DFT results

formula, symmetry, system, functional, remark, result, measured
IrMn₂Ra₃O₉, R3̄m, -, r²SCAN+U, -, "unsigned on-site spin magnetic moment (Mn, w/ SOC) 3.26 Bohr magnetons; unsigned on-site spin magnetic moment (Ir, w/ SOC) 0.84 Bohr magnetons; net spin moment with SOC 5.16 μB per formula unit", -
Cu2FeScO4, P-3m1, -, r²SCAN+U, -, average electron effective mass 19.00 m0, -
CuBS₂(103) surface, I4̄2d, "top layer Cu, then S and, on the other side, top layer S, then B", r²SCAN, -, average surface energy 0.59 J/m^2; onset of empty surface states below the bulk CB edge 0.42 eV; tensile surface stress averaged over both faces and all in-plane directions 0.7 N/m, -
Ca₆SeS₅, C2/m, temperature: 600 K, r²SCAN, -, lattice thermal conductivity (kL) 4.9 W/m·K; isotope-pure lattice thermal conductivity (LTC) 5.0 W/m·K; phonon thermal conductivity for a grain size of 100 nm 3.5 W/m·K; lattice thermal diffusivity 2.9 mm²/s; ρc_v 1.72 MJ/(m³ K); heat-capacity-weighted anharmonic phonon linewidth as a percentage of frequency 2.0, -
TaK₃Se₄, Pnma, -, r²SCAN+rVV10, -, average volume per atom 31.9 Å^3/atom, -
PIO4, C2/c, -, r²SCAN, -, energy above hull (E_hull) 0.0 meV per atom; crystal binding energy relative to isolated atoms 4.04 eV/atom; volumetric mass density 4.12 g cm⁻³; formation energy with SOC -1.377 eV/atom, -
C2/m TaSb2(20-1) on Pnma Co2Si(001), -, -, r²SCAN+rVV10, -, work of separation (WoS) 2.50 J/m^2; shortest interatomic distance across the interface 2.42 angstrom; contact potential difference Φ(TaSb₂) − Φ(Co₂Si) 0.11 eV, -
Y6Sc2Mg, P42/mnm, -, r²SCAN, -, saturation magnetization 0.044 T; spin polarization of the density of states at the Fermi level 3 %, -
In₂CaP₂, P6₃/mmc, -, r²SCAN+rVV10, -, magnetic moment per atom 0.00 μB/atom, -
C₁₁H₁₇FN₈O₃, P1̄, -, HSE06, -, calculated direct band gap 3.97 eV; calculated Eg^SOC 3.93 eV, -
amorphous As16Ge14Se70, -, -, r²SCAN+rVV10, a learned potential made the glass, specific mass 4.28 g cm⁻³, -
InCuPdSc, F4̄3m, -, r²SCAN, -, calculated E_gap 0.00 eV, -
SnMnMgS₄, Imma, -, r²SCAN, -, maximum sphere-projected spin moment 4.33 Bohr magnetons; energy difference E_non-AM − EAM between the most stable non-altermagnetic and altermagnetic orders -8.6 meV per magnetic atom, -
C₄H₁₈N₂O₉P₂Zn, P1̄, -, r²SCAN+rVV10, -, second-order elastic constant C24 1.7 GPa; second-order elastic constant C25 -0.3 GPa; second-order elastic constant C26 -9.0 GPa; second-order elastic constant C34 2.4 GPa; second-order elastic constant C35 -0.6 GPa; second-order elastic constant C36 1.2 GPa, -
C₁₉H₁₇ClO₂, P1̄, -, r²SCAN+rVV10, -, occupation n_2p per C atom 2.8; DOS-weighted average of E − E_VBM over occupied C 2p states -4.96 eV; occupation n_1s per H atom 0.7; DOS-weighted average of E − E_VBM over occupied H 1s states -5.60 eV; occupation n_2p per O atom 4.4; DOS-weighted average of E − E_VBM over occupied O 2p states -4.32 eV, -
Cu₂RbBr₂Cl, Cmcm, -, r²SCAN+rVV10, -, energy above hull (E_hull) 28 meV per atom; crystal binding energy relative to isolated atoms 3.21 eV/atom; volumetric mass density 4.33 g cm⁻³, -
Rb₃SiTe₃, C2/m, -, r²SCAN+rVV10, -, me* (3° from [001]) 0.46 m0; electron m* (∥ b) 0.66 m0; me* at 3° from the (100) plane normal 0.82 m0, -
CsH, P6₃/mmc, -, r²SCAN, -, "lowest q = 0 optical phonon frequency ν_opt (minus sign if imaginary) 43.44 1/cm; relative permittivity εr (electronic contribution, averaged over directions) 2.939; zero-frequency electronic refractive index (directional average) 1.714; birefringence Δn (ne − no) 0.028", CsH (Fm-3m): refractive index 1.28 (at 589 nm)
CdRaP₂O₇, P1̄, -, r²SCAN, -, average volume per atom 14.1 Å^3/atom, -
rhombohedral Bi₂GeTe₄(0001)/trigonal Ag₂BaS₂(0001), -, -, r²SCAN+rVV10, -, work of separation (WoS) 0.52 J/m^2; shortest interatomic distance across the interface 2.85 angstrom; interfacial dipole shift -0.48 eV, -
monoclinic AlGa₃N₄(010) [wurtzite (11-20)]/cubic zinc sulfide (100), -, -, r²SCAN+rVV10, -, work of separation (WoS) 1.63 J/m^2; shortest interatomic distance across the interface 1.92 angstrom; interfacial dipole shift 0.57 eV, -
Na3TeF, Pm-3m, -, r²SCAN, -, bulk modulus B0 33 GPa, -
Rh3PdZn4, I4/mmm, -, r²SCAN, -, imaginary dielectric function ε2 (interband only) at 3 eV 11; imaginary dielectric function ε2 (interband only) at 5 eV 5.0, -
VZnO₃F, P2₁/m, -, r²SCAN, -, V–O nearest-neighbor distance 1.62 angstrom; Zn–O nearest-neighbor distance 1.97 angstrom; Zn–F nearest-neighbor distance 2.07 angstrom, -
Cu0.625Ag0.375AlS2, I-42d, random alloy, r²SCAN, -, ΔH_mix 13.0 meV per atom; Ω (regular solution model) 0.221 eV per shared site; volumetric mass density 3.67 g cm⁻³; excess volume relative to Vegard's law -0.2 %, -
InGa2BSb3P, Cm, "+2% biaxial strain in the (010) plane, other dimensions held", r²SCAN, -, lowest q = 0 optical phonon frequency ν_opt (minus sign if imaginary) 41.09 1/cm, -
Cs2SnO2, P212121, -, r²SCAN+rVV10, -, electric field gradient Vzz at Sn -24.1 ×10²¹ V/m²; Sn-site field-gradient asymmetry parameter 0.35, -
TaNiB3, Cmcm, -, r²SCAN, -, C_abs/V of a small sphere in water (400–700 nm) 13 μm²/μm³; C_abs/V of a small sphere in water (700–1350 nm) 4.8 μm²/μm³, -
orthorhombic potassium trisulfide (100) covered by titanium dioxide (101) (I4₁/amd), -, -, r²SCAN+rVV10 with HSE06 band edges, -, VBO (TiO₂ relative to K₂S₃) -2.84 eV; CBO (TiO₂ relative to K₂S₃) -1.61 eV, -
FrFePO₄·6H₂O, Imm2, -, HSE06, -, calculated direct band gap 3.65 eV; calculated Eg^SOC 3.58 eV, -
Cu7Cr8SnO32, P-1, -, r²SCAN+U, -, elastic shear modulus 33 GPa; elastic modulus 82 GPa, -
PdScSr, P4/nmm, -, r²SCAN, -, "real permittivity ε′ at 633 nm -7.7; optical dielectric constant (imaginary part, 633 nm) 14", -